According to r2SCAN, monoclinic La3Pt4As2 (C2/m, no. 12) has a formation energy of -1.34 eV/atom.

At the r2SCAN level, hexagonal Zr3Ru3Ge2Si (P-62m, no. 189) shows a wavelength (dip in reflectance) of 520 nm and a reflectance (dip in reflectance) of 50 %.

At the LDA level, tetragonal Be4CdTe5 (I-4m2, no. 119) shows an electron effective mass of 0.37 m_e.

At the GW (G₀W₀@r2SCAN) level, beta-Ge3N4 (P63/m) shows a computed band gap of 4.02 eV.

At the r2SCAN + spin-orbit coupling level, rhombohedral YSc2Ni9 (R-3m, no. 166) shows an orbital moments (spins along c, Sc) of -0.002 μB, an orbital moments (spins along a, Y) of -0.002 μB and an orbital moments (spins along a, Sc) of -0.003 μB.

At the MACE-MPA-0 (machine-learned potential) level, tetragonal CdZr3N4 (I4/mmm, no. 139) shows a volume of 12.4 Å³/atom.

At the r2SCAN level, the (11-23) surface of LiNbO3-type MgSnO3 (remark: may be polar) shows a surface energy of 2.01 J/m2.

According to r2SCAN+rVV10, trigonal MgTe (P-3m1, no. 164) has a magnetic moment of 0.00 μB/atom.